Sc$_{2}$BiS$_{4}$ (C2/m) / r²SCAN+SOC / unit cell volume 343.0 Å³ / number of formula units Z 2
TiSiO$_{4}$ (P2) / rigid-ion Morse (force field) / unit cell volume (Z = 3) 279.8 Å³
La2Ir3Ni (R-3m) / SevenNet-l3i5 (machine-learned potential) / unit cell volume (hexagonal axes) 336.7 Å³ / number of atoms in the cell 18
CaHfO$_{3}$ (R3c) / PBE0 / unit cell volume (hexagonal axes) 391.2 Å³ / number of formula units Z 6
Ir$_{3}$S$_{8}$ (R$\bar{3}$) / DFT (r2SCAN) / unit cell volume (hexagonal axes) 551.4 Å³ / number of atoms in the cell 33
Ga$_{2}$AsCl (P$\bar{6}$m2) / rev-vdW-DF2 / unit cell volume 245.1 Å³ / number of atoms in the cell 8 / volume per atom 30.64 Å³
spinel CdAl$_{2}$O$_{4}$ / DFT-PBEsol / unit cell volume 588.4 Å³ / number of formula units Z 8
Cd$_{4}$Se$_{3}$Te (R$\bar{3}$m) / DFT (r2SCAN) / unit cell volume (hexagonal axes) 581.3 Å³ / number of formula units Z 3
TaVH$_{2}$ (P2/m) / DFT (r2SCAN) / unit cell volume 36.40 Å³ / number of atoms in the cell 4
PdBr4 (Cmmm) / rev-vdW-DF2 / unit cell volume (10 atoms) 260.7 Å³
BaMgPt$_{2}$Al (I$\bar{4}$m2) / DFT (r2SCAN) / unit cell volume (Z = 2) 217.5 Å³ / volume per atom 21.75 Å³
AgAlS$_{2}$ (R$\bar{3}$m) / MACE-MPA-0 (machine-learned potential) / unit cell volume (hexagonal axes, 12 atoms) 241.6 Å³
TlRa$_{2}$BiO$_{6}$ (I4/m) / DFT (r2SCAN) / unit cell volume 328.2 Å³ / number of formula units Z 2 / volume per atom 16.41 Å³
Ca2PbN2 (I4/mmm, no. 139) / DFT-PBEsol / unit cell volume 170.4 Å³ / number of formula units Z 2
Cs$_{2}$DyCuCl$_{6}$ (Fm$\bar{3}$m) / DFT-PBEsol / unit cell volume 1079 Å³ / number of formula units Z 4
MgCdHgTe$_{3}$ (Imm2) / PET-MAD-S 1.6 (machine-learned potential) / unit cell volume 417.4 Å³ / number of atoms in the cell 12
Ca$_{3}$Zn$_{3}$BiP$_{2}$H$_{3}$ (R3) / DFT-PBEsol / unit cell volume (hexagonal axes) 609.2 Å³ / number of atoms in the cell 36
NaLi$_{3}$S$_{2}$ (P$\bar{4}$m2) / MACE-MPA-0 (machine-learned potential) / unit cell volume 107.4 Å³ / number of formula units Z 1
MnO2 (Fd-3m) / DFT (r2SCAN) (remark: not the ground state) / unit cell volume 520.8 Å³ / number of formula units Z 16 / volume per atom 10.85 Å³
Hf$_{2}$GaN (P6$_{3}$/mmc) / PET-MAD-S 1.6 (machine-learned potential) / unit cell volume (Z = 2) 123.9 Å³
A15 Ti3Ir (Pm-3n) / AM05 / unit cell volume (Z = 2) 121.3 Å³
TiHf2NbO8 (Pmmm) / DFT-PBEsol / unit cell volume (Z = 1) 140.8 Å³
Sc2Cu3 (Cmcm) / DFT (r2SCAN) / unit cell volume 327.4 Å³ / number of formula units Z 4
TaNbS$_{2}$Te$_{2}$ (P$\bar{6}$m2) / PBE+D3(BJ) / unit cell volume 129.5 Å³ / number of atoms in the cell 6